Task: estimate the r2SCAN result for tetragonal Nb$_5$VW$_2$ (space group I4/mmm).
Answer: Nb 4d orbital occupancy per atom 4.3, band center ε_4d − E$_F$ of occupied Nb states -1.87 eV, V 3d orbital occupancy per atom 3.8, band center ε_3d − E$_F$ of occupied V states -1.29 eV, W 5d orbital occupancy per atom 4.9 and band center ε_5d − E$_F$ of occupied W states -2.03 eV